Simulation summary

We ran r2SCAN on Mg1 Se3 Y2 [I4/mmm] and found that its modulus of rigidity (G) is 46.7 GPa, its Young's modulus is 116 GPa, its lateral contraction ratio ν is 0.25, its crystal density is 5.29 g/cc, its hydrostatic bulk modulus is 76.3 GPa and its A_U is 0.77.
When Co3 Fe4 [C2/m] is calculated with r2SCAN, the modulus of rigidity (G) is 109 GPa, the Young's modulus is 276 GPa, the lateral contraction ratio ν is 0.26, the crystal density is 8.30 g/cc, the hydrostatic bulk modulus is 196 GPa and the A_U is 0.62.
When Ga1 Pd3 Sr3 [C2/m] is calculated with r2SCAN, the modulus of rigidity (G) is 20.3 GPa, the Young's modulus is 52.9 GPa, the lateral contraction ratio ν is 0.30, the crystal density is 6.04 g/cc, the hydrostatic bulk modulus is 44.3 GPa and the A_U is 0.27.
When Br1 Cl3 Nb1 [C2/m] is calculated with r2SCAN+rVV10, the modulus of rigidity (G) is 9.5 GPa, the Young's modulus is 24.3 GPa, the lateral contraction ratio ν is 0.28, the crystal density is 3.61 g/cc, the hydrostatic bulk modulus is 15.8 GPa and the A_U is 4.3.